Calculated properties

KGaF3 (space group P-3m1) by r2SCAN+rVV10 → theoretical E_g (direct) 5.60 eV
AsSCl (space group P21/c) by HSE06+D3 → theoretical E_g (direct) 3.10 eV, mass per unit volume 3.30 g/cc
BaH2 (space group Fm-3m) by hybrid DFT (HSE06) → theoretical E_g (direct) 3.12 eV
Cs2Pb2S3 (space group R-3m) by hybrid DFT (HSE06) → theoretical E_g (direct) 1.32 eV